We ran r2SCAN meta-GGA on WCo2Ni (P4/mmm) and found that its W 5d orbital occupancy per atom is 5.0, its barycentre of the filled part of the W 5d band referenced to the Fermi energy is -4.03 eV, its Co 3d orbital occupancy per atom is 7.9, its barycentre of the filled part of the Co 3d band referenced to the Fermi energy is -2.54 eV, its Ni 3d orbital occupancy per atom is 8.8 and its barycentre of the filled part of the Ni 3d band referenced to the Fermi energy is -2.67 eV.
We ran r²SCAN+rVV10 with HSE06 band edges on Pm-3m YPd3(111) on P212121 ZnO2H2(010) (remark: this method failed a lab check: a barrier's change between two metals on one substrate) and found that its Schottky barrier Φn is 0.69 eV and its Schottky barrier Φp is 4.23 eV.
We ran r2SCAN meta-GGA on MgLu3Rh3Zn2 (Amm2) and found that its volume is 18.5 Å³/atom.
We ran r2SCAN meta-GGA on K3GaF6 (R-3) and found that its electron density-of-states effective mass is 0.56 m0, its effective DOS Nc (T = 300 K) is 1e+19 cm^-3, its energy separation to the next conduction band is 3.51 eV, its effective mass of a hole (m*h) is 26 m0, its mdh* is 26 m0 and its effective DOS Nv (T = 300 K) is 3.3e+21 cm^-3.